Calculated properties

Task: estimate the r²SCAN result for HgMgSi2P4 in I-4, #82.
Answer: net magnetic moment μ 0.00 μB per atom

Task: estimate the PBEsol+SOC result for Ga3Co2Mn in P4/mmm, #123.
Answer: net magnetic moment μ 0.42 μB per atom

Q: What does r²SCAN give for Ti7Ga2O6 in C2/m, #12?
A: The net magnetic moment μ is 0.00 μB per atom.

Q: What does r²SCAN+rVV10 give for AlCaNaTeO6 in P312, #149?
A: The net magnetic moment μ is 0.00 μB per atom.